Simulation summary

* BaCu2(PO4)2 in P-1, #2: DFT-r2SCAN volume 12.4 Å³ per atom
* MgCu6Zn5 in P3m1: DFT-r2SCAN volume 12.9 Å³ per atom
* BaPbAl4S8 in P422, #89, under biaxial strain of -3% in the (100) plane: DFT-PBEsol volume 22.7 Å³ per atom
* Eu2YbCoC4 in C2/m, #12: DFT-r2SCAN volume 15.8 Å³ per atom